Computed values

crystal; space group; theory; real dielectric function ε_1(633 nm); imaginary part of the dielectric constant at a wavelength of 633 nm
IrAgB; Fdd2; DFT-r2SCAN; 9.3; 19
SrLaNi2P2; P-3m1; DFT-r2SCAN; 0.67; 14
Sr3Ni3Ga4; R3m; DFT-r2SCAN; -3.7; 15
Mg2Ni3Sb; R-3m; DFT-r2SCAN; -6.9; 14
Y4BiPTe2; P2/m; r²SCAN+rVV10; 6.5; 6.2
WMo3Te2S6; P-6m2; r²SCAN+rVV10; 17; 8.0
Ga6Al7; C2/m; DFT-r2SCAN; -54; 24
ZrRh5Ga4; P4/mmm; DFT-r2SCAN; 2.0; 18
Ba5PbI4; I4/m; r²SCAN+rVV10; 1.3; 5.1
Sc5Pb3; P63/mcm; DFT-r2SCAN; 2.6; 21
CaMgCu2Si2; P-3m1; DFT-r2SCAN; 1.2; 6.9
Ti2Ni2PdPtAl2; P-4m2; DFT-r2SCAN; 7.8; 14
TiPd5Au2; I4/mmm; DFT-r2SCAN; -15; 36
LaYIr4; F-43m; DFT-r2SCAN; -15; 35
Ba2Sb3; Immm; r²SCAN+rVV10; 2.9; 12
BaPt2Cu3; P6/mmm; DFT-r2SCAN; -1.1; 16